crystal, space group, case, theory, binding energy (positive if they attract) (Al_Ti(-1) + Mg_Ti(-2) → Al_Ti–Mg_Ti(-3)) [eV]
anatase titania, No. 141, Al_Ti-Mg_Ti, DFT-HSE06, -0.14